First-principles data

crystal & method & remark & result \\
\hline
Al(001) on RuO2(110) (rutile structure) & r²SCAN+rVV10 & this method failed its lab check & work of separation 3.48 J/m2; work of adhesion (capped at twice the metal surface energy) 2.39 J/m2; contact angle 0 degrees \\
cubic PbTiO3(100) covered by cubic RbGeI3(100) & r²SCAN+rVV10 & - & work of separation 0.52 J/m2; shortest film–substrate distance 1.95 Å; potential step due to the interface dipole 1.91 eV \\
rhombohedral TeO3(01-12) covered by cubic LaRu2(111) & r²SCAN+rVV10 & this method failed a lab check: work of separation & work of separation 4.57 J/m2 \\
Ti(0001) on thortveitite-structured Sc2Si2O7(110) & r²SCAN+rVV10 & this method failed its lab check & work of separation 1.90 J/m2; work of adhesion (capped at twice the metal surface energy) 1.90 J/m2; contact angle 102 degrees \\
tetragonal WO3(001) covered by tetragonal ZnGa2S4(100) & r²SCAN+rVV10 & - & work of separation 0.138 J/m2; shortest film–substrate distance 1.60 Å; potential step due to the interface dipole -1.44 eV \\
Fd-3m Ca2Nb2O7(110) on F-43m AlSb(110) & r²SCAN+rVV10 & - & work of separation 0.556 J/m2; shortest film–substrate distance 1.78 Å \\
Pm-3m TiTc(100) on Pnma BiF3(010) & r²SCAN+rVV10 & this method failed a lab check: work of separation & work of separation 2.61 J/m2 \\
trigonal SrMg2N2(10-11) covered by rhombohedral CdCN2(01-12) & r²SCAN+rVV10 & - & work of separation 0.985 J/m2; shortest film–substrate distance 2.18 Å; potential step due to the interface dipole 1.18 eV \\
F-43m AlAs(110) on Pm-3m Ca3BiN(110) & r²SCAN+rVV10 & - & work of separation 0.636 J/m2; shortest film–substrate distance 2.90 Å; potential step due to the interface dipole 1.96 eV \\
orthorhombic Zn2SnO4(001) [spinel (100)] covered by rhombohedral RbSmS2(10-14) & r²SCAN+rVV10 & - & work of separation 1.24 J/m2; shortest film–substrate distance 2.21 Å; potential step due to the interface dipole -0.39 eV \\
P63/mmc Ti2AlN(0001) on Pm-3m TbZn(111) & r²SCAN+rVV10 & - & work of separation 3.49 J/m2; shortest film–substrate distance 2.69 Å; contact potential difference Φ(Ti2AlN) − Φ(TbZn) 1.08 eV \\
tetragonal AlInP2(100) [zincblende (110)] covered by monoclinic Ca3WO6(10-1) & r²SCAN+rVV10 & - & work of separation 1.88 J/m2; shortest film–substrate distance 1.76 Å; potential step due to the interface dipole -1.68 eV \\
Pb(111) on zircon-structured YVO4(100) & r²SCAN+rVV10 & this method failed a lab check: a work of adhesion's change between two substrates & work of separation 0.42 J/m2; work of adhesion (capped at twice the metal surface energy) 0.42 J/m2; contact angle 95 degrees \\
orthorhombic BaSiO3(001) covered by hexagonal BN(0001) & r²SCAN+rVV10 & - & work of separation 0.50 J/m2; shortest film–substrate distance 1.54 Å; potential step due to the interface dipole 0.98 eV \\
Fm-3m NaI(100) on F-43m LiZnN(100) & r²SCAN+rVV10 & - & work of separation 0.18 J/m2; shortest film–substrate distance 2.43 Å; potential step due to the interface dipole -0.09 eV \\
rhombohedral TeO3(01-12) covered by trigonal Ge2Sb2Te5(0001) & r²SCAN+rVV10 & - & work of separation 1.12 J/m2; shortest film–substrate distance 1.96 Å; potential step due to the interface dipole -4.13 eV \\
tetragonal CoPt(001) covered by cubic Na(100) & r²SCAN+rVV10 & - & work of separation 1.90 J/m2; shortest film–substrate distance 2.83 Å; contact potential difference Φ(Na) − Φ(CoPt) -2.55 eV \\
orthorhombic W2C(111) covered by tetragonal Ni2B(211) & r²SCAN+rVV10 & - & work of separation 4.69 J/m2; shortest film–substrate distance 1.97 Å; contact potential difference Φ(Ni2B) − Φ(W2C) 0.89 eV \\
R3m ZrCl2(0001) on I4/mmm Sm2O2Te(101) & r²SCAN+rVV10 & - & work of separation 0.35 J/m2; shortest film–substrate distance 3.04 Å; potential step due to the interface dipole 0.43 eV \\
cubic Ta(110) covered by cubic Li(110) & r²SCAN+rVV10 & - & work of separation 2.02 J/m2; shortest film–substrate distance 2.84 Å; contact potential difference Φ(Li) − Φ(Ta) -1.74 eV \\
tetragonal AgGaS2(110) covered by cubic Ta(100) & r²SCAN+rVV10 & this method failed a lab check: work of separation & work of separation 3.24 J/m2 \\
cubic ScSb(100) covered by orthorhombic PdSi(011) & r²SCAN+rVV10 & - & work of separation 1.31 J/m2; shortest film–substrate distance 2.62 Å; contact potential difference Φ(PdSi) − Φ(ScSb) 0.519 eV \\
trigonal MgBe2N2(0001) covered by trigonal Mg3Sb2(0001) & r²SCAN+rVV10 & - & work of separation 0.602 J/m2; shortest film–substrate distance 2.24 Å; potential step due to the interface dipole 0.0868 eV \\
P63/mmc MoSe2(0001) on R-3m Bi2Te2S(0001) & r²SCAN+rVV10 & - & work of separation 0.276 J/m2; shortest film–substrate distance 3.66 Å; potential step due to the interface dipole 0.0426 eV \\